Calculated properties

crystal	space group	theory	bulk modulus K [GPa]
monoclinic Hg$_{5}$Ir$_{2}$	C2/m	DFT-PBEsol	99
hexagonal CPbTa$_{2}$	P6$_{3}$/mmc	DFT-r2SCAN	150
trigonal F$_{6}$KNaSn	P312	DFT-PBEsol	22
orthorhombic BiCSnY$_{4}$	Cmcm	DFT-r2SCAN	69
tetragonal IrNi$_{2}$W	I-4m2	DFT-r2SCAN	307
Y2Cu2O2TeS	P4mm	DFT-r2SCAN	90
tetragonal Mo$_{3}$O$_{12}$Y$_{2}$	P-42$_{1}$m	DFT-r2SCAN	66
cubic Mg$_{6}$MnO$_{8}$	Fm-3m	r2SCAN+U	152
rhombohedral CCdCr$_{2}$	R3m	DFT-PBEsol	170
tetragonal S$_{8}$Zr$_{21}$	I4/m	DFT-r2SCAN	126
ZrRuP	Pnma	DFT-r2SCAN	221
BaAg2GeS4	I222	DFT-r2SCAN	42
tetragonal CaHgSnSr	P4/nmm	DFT-r2SCAN	37
orthorhombic Pt$_{2}$SiY	Cmcm	DFT-r2SCAN	166
trigonal C$_{2}$TaZr	P-3m1	DFT-r2SCAN	281
cubic AsBi$_{3}$Ga$_{4}$	P-43m	r2SCAN+rVV10	50
monoclinic Sb$_{3}$ScY$_{2}$	C2/m	r2SCAN+rVV10	67
tetragonal KN$_{2}$W	I-42d	DFT-r2SCAN	55
Sr3Pd6Sn2	Im-3m	DFT-r2SCAN	65
Co2As2O5	P-1	r2SCAN+U	47
orthorhombic B$_{7}$CoNb$_{3}$	Cmcm	DFT-r2SCAN	289
cubic AlCa$_{2}$NbO$_{6}$	Fm-3m	AM05	182
orthorhombic CrKLiO$_{4}$	Pna2$_{1}$	DFT-r2SCAN	31
tetragonal BiCCaLa$_{2}$	P4/mmm	r2SCAN+rVV10	62